Simulation summary

Calculations on p-type transport in fergusonite YTaO4 (space group C2/c, no. 15) with r2SCAN + SOC yield a maximum S²σ/τ at 300 K of 9.4 ×10¹⁰ W/(m K² s), a maximum S²σ/τ at 600 K of 22 ×10¹⁰ W/(m K² s) and a maximum S²σ/τ at 900 K of 30 ×10¹⁰ W/(m K² s).
With HSE06 + SOC, we obtain for n-type carriers in LiGaSi2O6 clinopyroxene (space group C2/c, no. 15) a maximum S²σ/τ at 300 K of 2.8 ×10¹⁰ W/(m K² s), a maximum S²σ/τ at 600 K of 7.7 ×10¹⁰ W/(m K² s) and a maximum S²σ/τ at 900 K of 14 ×10¹⁰ W/(m K² s).